We ran DFT-r2SCAN on CsCl-type ZrZn and found that its magnetic moment per atom is 0.00 μB per atom.
We ran DFT-r2SCAN on Zr8Rh3Cu in P4/mmm and found that its Zr 4d orbital occupancy per atom is 3.0, its E_F-referenced center of mass of the occupied Zr 4d partial DOS is -1.77 eV, its Rh 4d orbital occupancy per atom is 8.3, its E_F-referenced center of mass of the occupied Rh 4d partial DOS is -3.03 eV, its Cu 3d orbital occupancy per atom is 9.7 and its E_F-referenced center of mass of the occupied Cu 3d partial DOS is -3.28 eV.
When La2Pt3CuZn4 in No. 115 is calculated with DFT-r2SCAN, the unscreened intraband plasma energy is 4.47 eV, the minimum Drude plasma frequency over polarization directions is 3.73 eV, the lowest volume plasmon energy E_p is 11.82 eV, the LSPR quality factor −ε′/ε″ (λ = 633 nm) is 0.71, the absorptance averaged over the solar spectrum in the opaque limit is 36 % and the VLT (10 nm film) is 37 %.
We ran r²SCAN+rVV10 on Ge3As2P in No. 12 and found that its formation energy per atom is -0.04 eV per atom.
We ran DFT-r2SCAN on Ta2NiRh2 in No. 36 and found that its formation energy per atom is -0.43 eV per atom.
When As segregated at the SiO2/Si(001) interface on the Si site, abrupt interface model (2D concentration of 0.84×10¹⁴ atoms per cm²) is calculated with DFT-r2SCAN (remark: includes band bending; an idealized interface; this method failed its lab check), the electron potential energy step due to the dopant, SiO2 side minus Si side is -0.51 eV.
We ran DFT-r2SCAN on Ir9In5B4 in No. 189 and found that its stiffness matrix element C11 is 342 GPa, its stiffness matrix element C12 is 153 GPa, its stiffness matrix element C13 is 109 GPa, its stiffness matrix element C33 is 343 GPa and its stiffness matrix element C44 is 65.8 GPa.
When MgSn(PO4)2 in No. 12 is calculated with DFT-r2SCAN, the maximum phonon wavenumber is 1283 cm⁻¹, the frequency of the highest longitudinal optical (LO) mode at the Γ point is 1283 cm⁻¹, the ⟨ω_ph⟩ is 504 cm⁻¹, the θ_D (from mean phonon frequency) is 968 K, the widest phononic band gap is 198 cm⁻¹ and the ZPE is 93.8 meV atom⁻¹.